Computed values

According to PBEsol+DMFT, Sn2CuAu2Co [Immm] (under uniaxial strain of -1.5% in the [100] direction) (remark: not the ground state) has an electronic heat capacity coefficient γ of 15.984 mJ/(mol K²).
According to PBEsol+DMFT, V3Mn2ReCo3Pt3 [P-1] has an electronic heat capacity coefficient γ of 99.66 mJ/(mol K²).
According to PBEsol+DMFT, a (110)-oriented surface of GaNiV [I4mm] (d_slab = 3.8 Å) has an electronic heat capacity coefficient γ of 22.668 mJ/(mol K²).
At the PBEsol+DMFT level, body-centered cubic niobium (Nb) (under uniaxial strain of -1.5% in the [001] direction) shows an electronic heat capacity coefficient γ of 3.872 mJ/(mol K²). When unstrained Nb (bcc, Im-3m) is measured, the Sommerfeld coefficient is 7.79 mJ/(mol K²).
According to PBEsol+DMFT, a (001)-oriented surface of TiGe [Cmcm] (d_slab = 5.5 Å) has an electronic heat capacity coefficient γ of 2.994 mJ/(mol K²).
According to PBEsol+DMFT, TiWHf2Te8 [C2/m] has an electronic heat capacity coefficient γ of 18.95 mJ/(mol K²).
At the PBEsol+DMFT level, Mo6As5P [P-62m] shows an electronic heat capacity coefficient γ of 14.58 mJ/(mol K²).
According to PBEsol+DMFT, NiCo3 [R-3m] (-1.5% (0001) biaxial strain) has an electronic heat capacity coefficient γ of 51.68 mJ/(mol K²).
At the PBEsol+DMFT level, PrMnSi [P4/nmm] (on the lattice of PrRhSi) shows an electronic heat capacity coefficient γ of 32.85 mJ/(mol K²).
At the PBEsol+DMFT level, RhNi5Cu4 [P4/mmm] shows an electronic heat capacity coefficient γ of 48.23 mJ/(mol K²).
At the PBEsol+DMFT level, Al2Co5La [I4/mmm] shows an electronic heat capacity coefficient γ of 70.536 mJ/(mol K²).
According to PBEsol+DMFT, a (10-10) surface slab of Pt2Ir (parent-cubic {211} orientation, thickness of about 12 Å, with replacement of the outermost platinum by palladium) has an electronic heat capacity coefficient γ of 10.677 mJ/(mol K²).
At the PBEsol+DMFT level, B2 RhAl [Pm-3m] (-1% biaxial strain in the (111) plane) shows an electronic heat capacity coefficient γ of 1.150 mJ/(mol K²).
At the PBEsol+DMFT level, a (110)-oriented surface of AlRh2Sc3 [P4/mmm] (d_slab = 4.6 Å) shows an electronic heat capacity coefficient γ of 8.436 mJ/(mol K²).
According to PBEsol+DMFT, D019 MoCo3 [P63/mmc] (+1% biaxial strain in the (0001) plane, other dimensions held) has an electronic heat capacity coefficient γ of 16.980 mJ/(mol K²).
At the PBEsol+DMFT level, MgMo2Si2 [P4/mbm] shows an electronic heat capacity coefficient γ of 2.435 mJ/(mol K²).
At the PBEsol+DMFT level, CoIrHfSc [F-43m] shows an electronic heat capacity coefficient γ of 13.928 mJ/(mol K²).
At the PBEsol+DMFT level, SnMn2V [P4/mmm] shows an electronic heat capacity coefficient γ of 40.72 mJ/(mol K²).
At the PBEsol+DMFT level, Pd2Co2Ir [P4/n] shows an electronic heat capacity coefficient γ of 44.845 mJ/(mol K²).
According to PBEsol+DMFT, CoCu3Ni4 [P4/mmm] has an electronic heat capacity coefficient γ of 96.16 mJ/(mol K²).
According to PBEsol+DMFT, Ru2ScGeSi [I4mm] has an electronic heat capacity coefficient γ of 6.500 mJ/(mol K²).
At the PBEsol+DMFT level, the (101) surface of TiAu2 [I4/mmm] (6.3 Å film) shows an electronic heat capacity coefficient γ of 27.000 mJ/(mol K²).
According to PBEsol+DMFT, AgCuB2Se4 [P-1] has an electronic heat capacity coefficient γ of 3.104 mJ/(mol K²).
At the PBEsol+DMFT level, RuV7 [I4/mmm] (under uniaxial strain of -3% in the [001] direction) shows an electronic heat capacity coefficient γ of 22.624 mJ/(mol K²).
According to PBEsol+DMFT, Ni4Au2Cu2Ag [Cm] has an electronic heat capacity coefficient γ of 47.709 mJ/(mol K²).
At the PBEsol+DMFT level, W2MoS8 [P-3m1] shows an electronic heat capacity coefficient γ of 17.67 mJ/(mol K²).
At the PBEsol+DMFT level, Pb5CoGd [P4/mmm] (-1% (001) biaxial strain) shows an electronic heat capacity coefficient γ of 17.521 mJ/(mol K²).
At the PBEsol+DMFT level, Ru3Zr3Si2Ge [P-62m] (P-62m-ordered, unlike-pair fraction 50%) shows an electronic heat capacity coefficient γ of 11.493 mJ/(mol K²).
At the PBEsol+DMFT level, Al6Nb [C2/m] (under uniaxial strain of +0.8% in the [001] direction) shows an electronic heat capacity coefficient γ of 8.239 mJ/(mol K²).
At the PBEsol+DMFT level, Al2AgNi [Fm-3m] shows an electronic heat capacity coefficient γ of 2.316 mJ/(mol K²).
At the PBEsol+DMFT level, Ta3W6NbMo2 [Immm] shows an electronic heat capacity coefficient γ of 14.10 mJ/(mol K²).
According to PBEsol+DMFT, MgScNi4 [F-43m] has an electronic heat capacity coefficient γ of 13.194 mJ/(mol K²).